First-principles data

| compound | symmetry | case | theory | remark | result |
|---|---|---|---|---|---|
| tetragonal Ga2Cr3 | P4/mbm | - | TM | not the ground state | N(E) within ~0.2 eV of E_F 0.851 states/eV per atom; spin polarization ratio near the Fermi energy 32.63 %; max. atomic spin moment m_s 1.058 μ_B |
| tetragonal Ni8MoV | P4/m | +1.6% [100] uniaxial strain | AM05 | - | N(E) within ~0.2 eV of E_F 1.171 states/eV per atom |